DFT results

According to HSE06, Mg substituting for Hf paired with Al substituting for Zr in ordered Hf0.5Zr0.5O2 [Pc] (chemically ordered alloy) (remark: the host may rearrange around Al_Zr–Mg_Hf(0); Al_Zr–Mg_Hf can rearrange into a lower defect; the host may rearrange around Al_Zr(+1); the host may rearrange around Mg_Hf(+1); a lower state of Mg_Hf(+1) may be missing) has a pairing energy for Fermi level at the host's own trapped hole's level (energy released on pairing) of 0.71 eV.
At the HSE06 level, Ga substituting for Mg paired with B substituting for Mg in MgO (magnesia) (remark: B_Mg–Ga_Mg(-3) has rearranged away from the named sites; the host may rearrange around B_Mg–Ga_Mg(-3); some electrons of B_Mg–Ga_Mg(-3) may be the host's own; some electrons of B_Mg(-2) may be the host's own) shows a pairing energy for EF at the CBM (energy released on pairing) of 1.59 eV.
According to PBE0, Cl on O's site next to Ga on Zr's site in monoclinic ZrO2 [P21/c] has a pairing energy for (Cl_O–Ga_Zr)^0 from Cl_O^+ + Ga_Zr^- (energy released on pairing) of 1.55 eV and a pairing energy for (Cl_O–Ga_Zr)^2- from Cl_O^- + Ga_Zr^- (energy released on pairing) of 1.58 eV.
According to r²SCAN, N on O's site next to N on O's site in hexagonal La2O3 [P-3m1] (remark: the host may rearrange around N_O(+2); the host may rearrange around N_O(+1); a level of N_O–N_O may be missing) has a pairing energy for (N_O–N_O)^3+ from N_O^+ + N_O^2+ (energy released on pairing) of 4.27 eV.
According to HSE06, a vacant Ga site paired with Zn substituting for Ga in GaN (gallium(III) nitride) (remark: Zn_Ga–v_Ga(+1) can rearrange into a lower defect; the host may rearrange around Zn_Ga–v_Ga(+1); Zn_Ga–v_Ga can rearrange into a lower defect) has a pairing energy for (Zn_Ga–Va_Ga)^+ from Zn_Ga^0 + Va_Ga^+ (energy released on pairing) of 1.60 eV.
According to HSE06, Al on Si's site next to C on Si's site in β-Si3N4 [P63/m] (remark: the host may rearrange around Al_Si–C_Si(+1)) has a pairing energy for EF at the VBM (energy released on pairing) of 0.63 eV.
According to HSE06, O substituting for C paired with B substituting for C in 3C-carborundum [F-43m] has a pairing energy for EF at the VBM (energy released on pairing) of 0.23 eV, a pairing energy for EF at midgap (energy released on pairing) of 1.07 eV, a pairing energy for EF at the CBM (energy released on pairing) of 0.71 eV and a pairing energy for neutral defects (energy released on pairing) of 2.27 eV.
At the r²SCAN level, N on Te's site next to interstitial H in ZnTe [F-43m] (remark: the host may rearrange around N_Te–H_i(-2)) shows a pairing energy for (N_Te–H_i)^2- from N_Te^- + H_i^- (energy released on pairing) of 0.53 eV.
According to HSE06, N substituting for O paired with Mg substituting for Si in α-quartz silicon dioxide [P3_221] (remark: Mg_Si–N_O can rearrange into a lower defect) has a pairing energy for (Mg_Si–N_O)^- from Mg_Si^- + N_O^0 (energy released on pairing) of 1.46 eV and a pairing energy for (Mg_Si–N_O)^2- from Mg_Si^2- + N_O^0 (energy released on pairing) of -0.24 eV.
According to HSE06, a native Si interstitial paired with a substitutional Zn dopant in Si (elemental silicon) (remark: Zn_Si–Si_i(+2) has rearranged away from the named sites) has a pairing energy for EF at the VBM (energy released on pairing) of 3.63 eV.
According to HSE06, N substituting for O paired with Be substituting for Ga in beta-gallia has a pairing energy for (Be_Ga–N_O)^- from Be_Ga^- + N_O^0 (energy released on pairing) of -0.10 eV and a pairing energy for (Be_Ga–N_O)^2- from Be_Ga^- + N_O^- (energy released on pairing) of -0.95 eV.
According to r²SCAN, B on Al's site next to Zr on Al's site in wurtzite AlN [P63mc] has a pairing energy for (B_Al–Zr_Al)^2+ from B_Al^+ + Zr_Al^+ (energy released on pairing) of -0.10 eV, a pairing energy for (B_Al–Zr_Al)^+ from B_Al^0 + Zr_Al^+ (energy released on pairing) of 0.18 eV, a pairing energy for (B_Al–Zr_Al)^0 from B_Al^0 + Zr_Al^0 (energy released on pairing) of 0.50 eV and a pairing energy for (B_Al–Zr_Al)^- from B_Al^0 + Zr_Al^- (energy released on pairing) of 0.75 eV.
According to HSE06, C substituting for Al paired with C substituting for Al in alpha-aluminium oxide [R-3c] (remark: the host may rearrange around C_Al–C_Al(0); C_Al–C_Al(0) may not be converged) has a pairing energy for (C_Al–C_Al)^0 from C_Al^0 + C_Al^0 (energy released on pairing) of 5.34 eV.
According to r²SCAN, a vacant O site paired with Zn substituting for Cu in cuprite (dicopper oxide) has a pairing energy for (Zn_Cu–Va_O)^+ from Zn_Cu^+ + Va_O^0 (energy released on pairing) of 0.25 eV, a pairing energy for (Zn_Cu–Va_O)^0 from Zn_Cu^0 + Va_O^0 (energy released on pairing) of 0.12 eV and a pairing energy for (Zn_Cu–Va_O)^- from Zn_Cu^- + Va_O^0 (energy released on pairing) of 0.16 eV.
According to HSE06, Zn substituting for Ga paired with Te substituting for As in GaAs (gallium(III) arsenide) has a pairing energy for EF at the VBM (energy released on pairing) of 0.47 eV, a pairing energy for EF at midgap (energy released on pairing) of 0.47 eV, a pairing energy for EF at the CBM (energy released on pairing) of 0.47 eV and a pairing energy for neutral defects (energy released on pairing) of 1.82 eV.
According to HSE06, C on P's site next to a vacancy of In in zinc-blende InP [F-43m] (remark: C_P–v_In(+3) can rearrange into a lower defect; C_P–v_In can rearrange into a lower defect; v_In(0) can rearrange into a lower defect; the host may rearrange around v_In(0); v_In can rearrange into a lower defect) has a pairing energy for EF at the VBM (energy released on pairing) of 2.73 eV.
At the HSE06 level, a vacant O site paired with Ga substituting for Ge in argutite (germanium oxide) shows a pairing energy for EF at the VBM (energy released on pairing) of 0.84 eV, a pairing energy for EF at midgap (energy released on pairing) of 1.08 eV, a pairing energy for EF at the CBM (energy released on pairing) of 0.35 eV and a pairing energy for neutral defects (energy released on pairing) of 2.92 eV.
At the PBE0 level, Zn on In's site next to interstitial F in bixbyite In2O3 [Ia-3] (remark: Zn_In–F_i(+1) can rearrange into a lower defect; Zn_In–F_i can rearrange into a lower defect; the host may rearrange around Zn_In(+1); F_i can rearrange into a lower defect) shows a pairing energy for (Zn_In–F_i)^+ from Zn_In^+ + F_i^0 (energy released on pairing) of 0.26 eV.
According to HSE06, Te substituting for P paired with Mg substituting for Ga in GaP (gallium(III) phosphide) has a pairing energy for (Mg_Ga–Te_P)^0 from Mg_Ga^- + Te_P^+ (energy released on pairing) of 0.49 eV.
According to PBE0, Ca on Hf's site next to interstitial Cu in monoclinic HfO2 [P21/c] (remark: the host may rearrange around Ca_Hf(0)) has a pairing energy for (Ca_Hf–Cu_i)^2+ from Ca_Hf^0 + Cu_i^2+ (energy released on pairing) of 0.34 eV.
According to HSE06, Hf substituting for Al paired with Ca substituting for La in rhombohedral perovskite lanthanum aluminum oxide has a pairing energy for neutral defects (energy released on pairing) of 5.32 eV.
At the HSE06 level, a vacant W site paired with O substituting for S in tungstenite (tungsten disulphide) [P6_3/mmc] (remark: O_S–v_W(-3) may not be converged; v_W(-3) may not be converged) shows a pairing energy for EF at the CBM (energy released on pairing) of 0.54 eV.
According to HSE06, a vacant Ga site paired with Mg substituting for Zn in InGaZnO4 (indium gallium zinc oxide) [P2/m] (chemically ordered alloy) (remark: the host may rearrange around Mg_Zn–v_Ga(0); the host may rearrange around v_Ga(0); v_Ga can rearrange into a lower defect) has a pairing energy for (Mg_Zn–Va_Ga)^0 from Mg_Zn^0 + Va_Ga^0 (energy released on pairing) of 0.07 eV.
At the HSE06 level, C substituting for N paired with C substituting for N in cubic boron nitride shows a pairing energy for (C_N–C_N)^+ from C_N^0 + C_N^+ (energy released on pairing) of 1.08 eV, a pairing energy for (C_N–C_N)^0 from C_N^0 + C_N^0 (energy released on pairing) of 1.30 eV, a pairing energy for (C_N–C_N)^- from C_N^- + C_N^0 (energy released on pairing) of 0.63 eV and a pairing energy for (C_N–C_N)^2- from C_N^- + C_N^- (energy released on pairing) of -0.83 eV.
According to HSE06, a vacant Se site paired with Nb substituting for W in 2H-tungsten(IV) selenide [P6_3/mmc] has a pairing energy for (Nb_W–Va_Se)^- from Nb_W^- + Va_Se^0 (energy released on pairing) of 0.09 eV.
According to PBE0, a vacant Si site paired with F substituting for O in sinoite (disilicon dinitride oxide) (remark: the host may rearrange around v_Si(-2); v_Si can rearrange into a lower defect) has a pairing energy for (F_O–Va_Si)^- from F_O^+ + Va_Si^2- (energy released on pairing) of 3.75 eV.
At the HSE06 level, a H interstitial defect paired with Ga substituting for Sn in α-stannous oxide [P4/nmm] shows a pairing energy for EF at the VBM (energy released on pairing) of 1.56 eV, a pairing energy for EF at midgap (energy released on pairing) of 1.95 eV, a pairing energy for EF at the CBM (energy released on pairing) of 1.95 eV and a pairing energy for neutral defects (energy released on pairing) of 2.34 eV.